Simulation summary

Q: What does r²SCAN+rVV10 give for the Pm3̄m CsAu(110)/Fd3̄m Ge(110) interface?
A: The work of separation is 1.04 J/m² and the shortest distance across is 2.52 Å.

Task: estimate the r²SCAN with spin–orbit coupling result for hole carriers in 8H-zinc sulfide.
Answer: Seebeck coefficient at 300 K (doping 1e+18 per cm³) 560 μV/K, Seebeck coefficient at 300 K (doping 1e+20 per cm³) 183 μV/K and Seebeck coefficient at 300 K (doping 1e+21 per cm³) 65 μV/K

Q: What does HSE06 give for CaPd₅Au₂ [I4/mmm, No. 139]?
A: The calculated band gap is 0.0 eV.

Q: What does r2SCAN give for Ti₈CN₇ [Fm3̄m, No. 225]?
A: The reflectance (450 nm) is 22 %, the reflectance (550 nm) is 45 %, the reflectance (633 nm) is 79 % and the reflectance (650 nm) is 82 %.

Q: What does HSE06 with spin–orbit coupling give for hole carriers in rubidium carbonate [P2₁/c, No. 14] (remark: The holes are so heavy that they may hop rather than move in bands, which the calculation assumes)?
A: The highest power factor over relaxation time (300 K) is 6.0 ×10¹⁰ W/(m K² s), the highest power factor over relaxation time (600 K) is 5.2 ×10¹⁰ W/(m K² s) and the highest power factor over relaxation time (900 K) is 4.0 ×10¹⁰ W/(m K² s).

Task: estimate the r2SCAN result for rubidium iodate [R3m, No. 160].
Answer: vibrational free energy (50 K) 50 meV/atom, vibrational free energy (100 K) 45 meV/atom, vibrational free energy (200 K) 25 meV/atom, vibrational free energy (298 K) -5 meV/atom, vibrational free energy (600 K) -132 meV/atom and vibrational free energy (1000 K) -358 meV/atom

Task: estimate the r2SCAN result for LaMn₂Sb₂ [P3̄m1, No. 164].
Answer: density of states within about 0.2 eV of the Fermi level 0.529 states/eV per atom, shear modulus (Hill average) 29.74 GPa, Young's modulus (Hill average) 76.34 GPa, largest spin moment on one atom 4.130 μB, Poisson's ratio (Hill average) 0.284 and longitudinal speed of sound in a polycrystal 4.021 km/s

Q: What does r²SCAN+rVV10 give for RbPtH₂Cl₈ [P1̄, No. 2]?
A: The energy above hull is 72 meV/atom, the cohesive energy is 2.72 eV/atom, the density is 3.31 g/cm³ and the formation energy with spin-orbit coupling is -0.878 eV/atom.

Task: estimate the r²SCAN+rVV10 and r²SCAN result for Sr2ZnSbAs [Cmc21].
Answer: largest shear thickness coupling k2 9.0 %, largest clamped film e31f 0.83 C/m² and largest harvesting figure 4.4 GPa

Q: What does HSE06 give for YScS₃ [Pnma, No. 62]?
A: The calculated band gap is 1.1 eV.

Task: estimate the PBEsol result for Co3Sn2Pd2Ni [P-4m2].
Answer: volume 14 Å³/atom

Q: What does HSE06 give for ZnCdTaN₃ [Cm, No. 8] (1 + 1 superlattice)?
A: The calculated band gap is 2.7 eV.